Simulation summary

Calculations on Sr2GeMoO6 (P4/mmm) (wavelength: 633, thickness: 10) with r²SCAN+rVV10 yield an a* (CIE 1976 L*a*b*) of 27, a b* value of 39, a C* of 48, a solar absorptance of a flat surface of 63 %, a visible light transmittance of a film 10 nm thick of 86 % and an average C_abs/V of a small sphere in water (λ = 400–700 nm) of 15.0 μm² per μm³.
With r2SCAN, we obtain for Cs14Rb4O7 (P-3, trigonal) (wavelength: 633, thickness: 10) an a* (CIE 1976 L*a*b*) of 4, a b* value of 30, a C* of 30, a solar absorptance of a flat surface of 78 %, a visible light transmittance of a film 10 nm thick of 80 % and a width of the hyperbolic energy window of 0.47 eV.